Calculated properties

Within PBEsol+DMFT, Co6CuNi5 (space group Immm) is found to have a linear specific heat coefficient γ of 268.0 mJ/(mol K²). Within PBEsol+DMFT, CuTa4W5 (space group P4/mmm, no. 123) is found to have a linear specific heat coefficient γ of 13.03 mJ/(mol K²). Ir2CoZn (space group R3m, no. 160) was studied in PBEsol+DMFT, where its linear specific heat coefficient γ equals 30.988 mJ/(mol K²). Hf2Mn3Ir (space group R-3m, no. 166) ((11-20)-plane biaxial strain: -3%) was studied in PBEsol+DMFT (remark: not the ground state), where its linear specific heat coefficient γ equals 88.38 mJ/(mol K²).